{"compound": "Sn3TeSe5", "space_group": "R3", "method": "r²SCAN+D3(BJ)", "unit cell volume (hexagonal axes, 27 atoms) [Å³]": 740.7}
{"compound": "Hf3Se6Te4Ti2", "space_group": "P3m1, #156", "method": "PBE+D3(BJ)", "unit cell volume [Å³]": 369.0, "number of formula units Z": 1}
{"compound": "Se6Sn2Zr", "space_group": "R-3m, #166", "method": "r²SCAN+rVV10", "unit cell volume (hexagonal axes, Z = 3) [Å³]": 707.9, "volume per atom [Å³]": 26.22}
{"compound": "CaO3Po", "space_group": "Pnma, #62", "method": "r2SCAN", "unit cell volume (Z = 4) [Å³]": 293.0}
{"compound": "HfCuAl2", "space_group": "P4/mmm", "method": "PBEsol", "unit cell volume [Å³]": 62.57, "number of formula units Z": 1}
{"compound": "ScPt", "space_group": "Pnma", "method": "r2SCAN", "unit cell volume [Å³]": 148.1, "number of atoms in the cell": 8}
{"compound": "Bi4Ir4S3Te", "space_group": "R3, #146", "method": "HSE06", "unit cell volume (hexagonal axes) [Å³]": 734.0, "number of atoms in the cell": 36}
{"compound": "AlAs3Ga3Sb", "space_group": "Pmm2, #25", "method": "r2SCAN", "unit cell volume (8 atoms) [Å³]": 194.3}
{"compound": "UCoGa", "space_group": "P-62m", "method": "r2SCAN", "unit cell volume (Z = 3) [Å³]": 149.7}
{"compound": "CdHgSSe", "space_group": "R3m", "method": "Stillinger-Weber (force field)", "unit cell volume (hexagonal axes) [Å³]": 316.4, "number of atoms in the cell": 12}
{"compound": "In3Al2GaSb6", "space_group": "P31m", "method": "HSE06", "unit cell volume (Z = 1) [Å³]": 384.5, "volume per atom [Å³]": 32.04}
{"compound": "HfPtSe4", "space_group": "C2/m, #12", "method": "rev-vdW-DF2", "unit cell volume [Å³]": 282.2, "number of formula units Z": 2}
{"compound": "AgAuInY", "space_group": "I-4m2, #119", "method": "HSE06", "unit cell volume [Å³]": 168.4, "number of atoms in the cell": 8, "volume per atom [Å³]": 21.04}
{"compound": "elpasolite cesium lithium yttrium chloride", "method": "PET-OMat-S (machine-learned potential)", "unit cell volume [Å³]": 1197, "number of atoms in the cell": 40}
{"compound": "CN2Nb3", "space_group": "C2/m, #12", "method": "PET-OMat-S (machine-learned potential)", "unit cell volume [Å³]": 270.2, "number of atoms in the cell": 24}
{"compound": "Li4MnNb2O12W", "space_group": "P1, #1", "method": "r²SCAN+U", "unit cell volume (Z = 1) [Å³]": 201.2, "volume per atom [Å³]": 10.06}